Calculated properties

Q: What does PBEsol+DMFT give for La₄CoBi₂ [#139]?
A: The linear specific heat coefficient γ is 16.065 mJ/(mol K²).

Q: What does r2SCAN meta-GGA give for Zr₂Cu₃Al [#194]?
A: The E_hull is 27 meV per atom, the energy of cohesion is 4.74 eV atom⁻¹, the DOS(EF) is 0.65 per eV per atom, the bare linear specific-heat coefficient γb is 9.24 mJ/(mol K²) and the ρ is 7.06 g cm⁻³.

Q: What does PBEsol+DMFT give for ordered Hf₀.₅Ti₂.₅ZrO [#139]?
A: The linear specific heat coefficient γ is 10.885 mJ/(mol K²).

Task: estimate the r2SCAN meta-GGA result for LuBiO₂ [#166].
Answer: heat capacity Cv at 50 K 29.2 J/(mol K), heat capacity Cv at 100 K 49.6 J/(mol K), heat capacity Cv at 200 K 75.2 J/(mol K), heat capacity Cv at 298 K 86.4 J/(mol K), heat capacity Cv at 600 K 96.0 J/(mol K) and heat capacity Cv at 1000 K 98.4 J/(mol K)

Q: What does r2SCAN meta-GGA give for V3Cr2 [I4/mmm]?
A: The E_hull is 19 meV per atom, the energy of cohesion is 4.18 eV atom⁻¹, the DOS(EF) is 0.96 per eV per atom, the bare linear specific-heat coefficient γb is 11.25 mJ/(mol K²) and the ρ is 6.75 g cm⁻³.

Q: What does r2SCAN meta-GGA give for Mg2Sb [I4/mmm]?
A: The E_hull is 75 meV per atom, the energy of cohesion is 2.35 eV atom⁻¹, the DOS(EF) is 0.20 per eV per atom, the bare linear specific-heat coefficient γb is 1.41 mJ/(mol K²), the ρ is 4.03 g cm⁻³ and the E_form (SOC) is -0.356 eV atom⁻¹.

Q: What does PBEsol+DMFT give for RhCo [#99]?
A: The linear specific heat coefficient γ is 21.80 mJ/(mol K²).

Task: estimate the r2SCAN+rVV10 result for Cd2TeSe [R3m].
Answer: heat capacity Cv at 50 K 48.8 J/(mol K), heat capacity Cv at 100 K 78.4 J/(mol K), heat capacity Cv at 200 K 93.6 J/(mol K), heat capacity Cv at 298 K 96.8 J/(mol K), heat capacity Cv at 600 K 99.2 J/(mol K) and heat capacity Cv at 1000 K 99.6 J/(mol K)

Q: What does r2SCAN meta-GGA give for CoNiGa₃ [#74]?
A: The E_hull is 34 meV per atom, the energy of cohesion is 3.86 eV atom⁻¹, the DOS(EF) is 0.32 per eV per atom, the bare linear specific-heat coefficient γb is 3.75 mJ/(mol K²) and the ρ is 8.01 g cm⁻³.

Task: estimate the r2SCAN meta-GGA result for Hf₂PdPt₅ [#55].
Answer: E_hull 2 meV per atom, energy of cohesion 6.77 eV atom⁻¹, DOS(EF) 0.06 per eV per atom, bare linear specific-heat coefficient γb 1.12 mJ/(mol K²), ρ 18.63 g cm⁻³ and E_form (SOC) -1.091 eV atom⁻¹

Task: estimate the r2SCAN meta-GGA result for ScNi₂B₂C (scandium nickel borocarbide) [#139].
Answer: E_hull 0.0 meV per atom, energy of cohesion 6.09 eV atom⁻¹, DOS(EF) 0.54 per eV per atom, bare linear specific-heat coefficient γb 7.68 mJ/(mol K²) and ρ 5.43 g cm⁻³

Task: estimate the PET-OMat, harmonic, on a structure that the potential relaxed and DFT didn't result for SrMn₃HfN₅ [#129].
Answer: upper-to-lower edge frequency ratio of the lowest phonon band gap (machine-learning potential, 1 if no gap) 1, ZPE (MLIP) 59.2 meV per atom and vibrational entropy at 298 K from a machine-learning potential 209 J/(mol K)

Q: What does r2SCAN meta-GGA give for K₃Zn₂IrO₆ [#12]?
A: The E_hull is 74 meV per atom, the energy of cohesion is 3.87 eV atom⁻¹, the DOS(EF) is 0.11 per eV per atom, the bare linear specific-heat coefficient γb is 3.1 mJ/(mol K²), the ρ is 5.79 g cm⁻³ and the E_form (SOC) is -1.409 eV atom⁻¹.

Task: estimate the r2SCAN+rVV10 result for Ta₃Te₂S₄ [#156].
Answer: E_hull 118 meV per atom, energy of cohesion 5.58 eV atom⁻¹, DOS(EF) 0.62 per eV per atom, bare linear specific-heat coefficient γb 13.05 mJ/(mol K²), ρ 7.66 g cm⁻³ and E_form (SOC) -0.876 eV atom⁻¹

Task: estimate the r2SCAN meta-GGA result for MoPd₁₂Au₃ [#123].
Answer: E_hull 21 meV per atom, energy of cohesion 4.14 eV atom⁻¹, DOS(EF) 0.89 per eV per atom, bare linear specific-heat coefficient γb 33.4 mJ/(mol K²), ρ 13.26 g cm⁻³ and E_form (SOC) -0.077 eV atom⁻¹

Q: What does PBEsol+DMFT give for NbMo₂Si₆ [#21]?
A: The linear specific heat coefficient γ is 6.210 mJ/(mol K²).